Compound  Symmetry  System  observed  Theory  Remark  Result
monoclinic C5H11NO5  Cc, #9  pressurized to 4 GPa  -  HSE06+D3  -  longest H bond length in the first coordination shell 1.088 Å; dilatation ΔV/V -11.89 %
cubic KNa2Sb  Fm-3m, #225  under biaxial strain of +0.8% in the (001) plane  unstrained KNa2Sb (Fm-3m): band gap 1.0 eV  GW (G0W0@PBE)  -  calculated band gap 1.5 eV
tetragonal MgCoRu2C  P4/mmm, #123  -  -  r2SCAN  -  perceptual lightness L* 78; a* (CIELAB colour) -1; b* (CIELAB color) 0.00; C* 1
monoclinic FrAuCl4  C2/c, #15  -  -  r²SCAN+rVV10  -  energy above the convex hull 0.0 meV atom⁻¹; mass density 5.00 g/cm^3; formation enthalpy with spin-orbit coupling -1.196 eV atom⁻¹
trigonal La3Zn2Sn  P-3m1, #164  -  -  r2SCAN  -  principal EFG component Vzz at the Sn site 1.35 ×10²¹ V/m²; EFG asymmetry (Sn) 0.00
amorphous Si0.53Na0.26Zr0.12Ti0.09O1.61  -  -  -  r²SCAN+rVV10  a learned potential made the glass; this method failed its lab check; its conductivities tend to be low  Allen–Feldman κ at 100 K 0.396 W m⁻¹ K⁻¹; Allen–Feldman κ at 150 K 0.528 W m⁻¹ K⁻¹; Allen–Feldman κ at 200 K 0.616 W m⁻¹ K⁻¹; Allen–Feldman κ at 250 K 0.678 W m⁻¹ K⁻¹; Allen–Feldman κ at 400 K 0.788 W m⁻¹ K⁻¹; Allen–Feldman κ at 500 K 0.828 W m⁻¹ K⁻¹
Sn8Bi  I4/mmm  -  -  r2SCAN  -  principal EFG component Vzz at the Bi site 15.9 ×10²¹ V/m²; EFG asymmetry (Bi) 0.00; magnitude of CQ(Bi) 162 MHz; highest Bi NQR frequency 27.0 MHz
tetragonal Cs4TlCl5  I4, #79  +2.4% strain along [100], no Poisson relaxation  -  r2SCAN  -  lowest zone-center optical phonon frequency (negative if imaginary) 29.52 cm^-1; mean clamped-ion dielectric constant 2.521; n_avg (long-wavelength limit, mean over directions) 1.588
rhombohedral InGaAl3Sb5  R3m, #160  (11-20)-oriented surface, 6.6 Å thick film  -  HSE06  -  surface energy γ 0.6 J/m2
triclinic (C6H4S4)(C6O2I4)  P-1, #2  -  -  r²SCAN+rVV10  -  net spin moment 0.0 Bohr magnetons per atom
tetragonal ZrTiNb4Cd2  P-4m2, #115  superlattice with 1/1 periodicity  -  r²SCAN+D3(BJ)-ATM  -  density of states within about 0.4 eV of the Fermi energy 1.129 states/eV per atom
orthorhombic ordered Ge0.75Si0.25  Pmma, #51  -  -  PBEsol  -  calculated direct gap Eg,dir 0.509 eV